First-principles data

* CsCl-type IK: PET-MAD-S 1.6 (machine-learned potential) unit-cell volume 78.55 Å³, number of atoms in the cell 2
* KCN2H (Cm): DFT-r2SCAN unit-cell volume 164.8 Å³, number of atoms in the cell 10
* CaInAlF6 (P312): WC unit-cell volume 151.3 Å³, number of atoms in the cell 9, volume per atom 16.81 Å³
* CrF6Zr (#139): r2SCAN+U unit-cell volume (16 atoms) 279.2 Å³